crystal	symmetry	functional	largest altermagnetic splitting [eV]	mean altermagnetic splitting [eV]	lead of the best altermagnetic order over the best other [meV per magnetic atom]
Ti3V2O8	P42/nnm	r²SCAN+U	0.21	0.037	9.7
NiOs2O6	P42/mnm	r²SCAN+U	0.41	0.049	0.5
monoclinic Mn<sub>2</sub>O(PO<sub>4</sub>)	C2/c, #15	r²SCAN+U	0.29	0.067	0.0
rhombohedral copper oxide Cu<sub>2</sub>O<sub>3</sub>	R-3c, #167	r²SCAN+U	0.39	0.074	20.0